At the r2SCAN shifted to the HSE06 gap level, EuBO3 (P-1) shows an index of refraction at 46° to the a-axis for a wavelength of 589 nm of 1.88, a refractive index n for 589 nm light polarised at 24° to the c axis of 2.16 and a real part of the refractive index at 589 nm with the electric field 15° off the b axis of 2.19. According to DFT-r2SCAN, SrCo₅As₃ (Cmcm) has a D(E_F) of 0.43 per eV per atom. According to DFT-r2SCAN, NaSr₂Ta₃O₉ (P3̄m1) has a compression modulus of 205 GPa. According to PET-OMat-S (machine-learned potential), WAgPtNi (I4̄m2) has a lowest optical-branch frequency at the BZ center (negative for an imaginary mode) of 107.2 cm-1. According to DFT-r2SCAN, the (0 0 1) surface of CeY₃S₆ (P2₁/m) (S termination above YS, from the bulk band edges) has a surface EA of 3.74 eV. At the DFT-r2SCAN level, Co2ZnGa2 (P4/mbm) shows a Zn NQCC (absolute value) of 27.5 MHz, a highest pure quadrupole resonance frequency of zinc of 8.26 MHz, a main component V_zz of the EFG tensor at Ga of 4.47 ×10²¹ V/m², an asymmetry parameter η of the Ga EFG tensor of 0.47, a Ga NQCC (absolute value) of 18.5 MHz and a highest pure quadrupole resonance frequency of gallium of 9.57 MHz. According to DFT-r2SCAN, La₆ZnIn (I4/mmm) has a volume of 34.1 A^3/atom. According to DFT-PBEsol, MgGa₂SiAs₄ (C2) has a calculated band gap of 0.47 eV. According to DFT-r2SCAN, Ca₂TlN (Cmcm) has a Bader partial charge averaged over Ca sites of 1.38 e, a Bader partial charge averaged over Tl sites of -0.74 e and a Bader partial charge averaged over N sites of -2.01 e. According to DFT-r2SCAN, EuAg₂Zn₃ (P6/mmm) has a 5d-projected electron count per Eu site in the occupied bands of 2.2, a normalized first moment of the occupied Eu 5d projected density of states about E_F of -2.52 eV, a 4f-projected electron count per Eu site in the occupied bands of 6.8, a normalized first moment of the occupied Eu 4f projected density of states about E_F of -0.38 eV, a 4d-projected electron count per Ag site in the occupied bands of 9.8 and a normalized first moment of the occupied Ag 4d projected density of states about E_F of -5.33 eV. According to r2SCAN+U, Ni₅O₇ (C2/m) has a ΔH_f of -0.99 eV atom⁻¹. According to r2SCAN+rVV10 and r2SCAN, AgIn₃P₂Se₂ (P4̄m2) (remark: signs depend on the cell's orientation) has a piezoelectric strain tensor component d15 of 8.2 pC/N and a piezoelectric strain tensor component d31 of 2.3 pC/N.